Calculated properties

r²SCAN-L predicts that Ba_Fr in FrK2F3 (francium potassium fluoride) (P-3m1) (on 1 of 9 sublattice sites) (remark: doubtful) has a net spin moment of the cell of 0.500 μB and a largest spin moment on one atom of 0.020 μB.

r²SCAN gives Pt_Ga in wolframite-type gallium tantalate (P2/c) (12.5% Pt substitution) a net spin moment of the cell of 1 μB and a largest spin moment on one atom of 0.540 μB.

LDA+U gives Cu_Ge in zirconium germanate (I41/a) (on 1 of 4 sublattice sites) a net spin moment of the cell of 1 μB and a largest spin moment on one atom of 0.246 μB.

HSE06 predicts that Cu_i (q = 0) in americium oxychloride (P4/nmm) (calculated in a cell of 24 atoms) has a net spin moment of the cell of 49 μB and a largest spin moment on one atom of 5.448 μB.